First-principles data

compound & symmetry & system & functional & result \\
\hline
Mg2CdZnO4 & I-42m & +2.4% biaxial strain in the (001) plane, other dimensions held & r2SCAN+D3(BJ) & frequency of the lowest Γ-point optical mode (negative values denote imaginary frequencies) 127.2 cm-1; average electronic part of the relative permittivity 3.732; static refractive index n(0) averaged over directions 1.932 \\
HfAu5 & P-62m & - & HSE06 hybrid DFT & frequency of the lowest Γ-point optical mode (negative values denote imaginary frequencies) 53.71 cm-1 \\
AuCu4Ag & F-43m & on the lattice of AuCu4In & DFT (PBEsol) & frequency of the lowest Γ-point optical mode (negative values denote imaginary frequencies) 63.23 cm-1 \\
Ti3Pt2Si & P4/mmm & - & HSEsol & frequency of the lowest Γ-point optical mode (negative values denote imaginary frequencies) 66.65 cm-1 \\
Zr2AlN & R-3m & on the lattice of Zr2InN & r2SCAN meta-GGA & frequency of the lowest Γ-point optical mode (negative values denote imaginary frequencies) 123.1 cm-1 \\
CsCuC2 & P4/mmm & on the lattice of RbCuC2 & DFT-LDA & frequency of the lowest Γ-point optical mode (negative values denote imaginary frequencies) -32.11 cm-1 \\
B4P3Sb & Amm2 & - & r2SCAN meta-GGA & frequency of the lowest Γ-point optical mode (negative values denote imaginary frequencies) 139.9 cm-1; κ_l,avg (300 K) 157.4 W/mK; orientation-averaged phonon thermal conductivity at 300 K for isotopically pure material 178.0 W/mK \\
Sn2HgZnS4 & Cm & - & MACE-MPA-0 (machine-learned potential) & frequency of the lowest Γ-point optical mode (negative values denote imaginary frequencies) 33.16 cm-1 \\